| crystal | space group | functional | formation energy relative to the convex hull [meV atom⁻¹] | cohesive energy (E_coh) [eV per atom] | density of states at the Fermi energy [per eV per atom] | Sommerfeld parameter γ from the bare DOS at EF [mJ/(mol K²)] | crystal density [g cm⁻³] | formation energy E_f calculated with spin–orbit coupling (SOC) [eV per atom] |
|---|---|---|---|---|---|---|---|---|
| SrPd4Au8 | I4/mmm | r²SCAN | 23 | 3.79 | 0.34 | 10.5 | 14.52 | -0.279 |
| orthorhombic PtZnGa2 | Cmcm | r²SCAN | 34 | 3.65 | 0.27 | 2.56 | 10.28 | -0.434 |